First-principles data

LiCu₂TaTe₄ (No. 121) was studied in r²SCAN+rVV10, where its volume of the conventional unit cell equals 426.4 Å³, its number of atoms in the cell equals 16 and its volume per atom equals 26.65 Å³.

Within GGA-PBEsol, V₅RhIn₂ (No. 115) is found to have a unit-cell volume (8 atoms) of 117.6 Å³.

CsRhPdSb2 (I-4m2) was studied in r²SCAN+rVV10, where its cell volume V (10 atoms) equals 286.5 Å³.

Within MACE-MPA-0 (machine-learned potential), L12 Pt₃Ga is found to have a unit cell volume (Z = 1) of 61.30 Å³.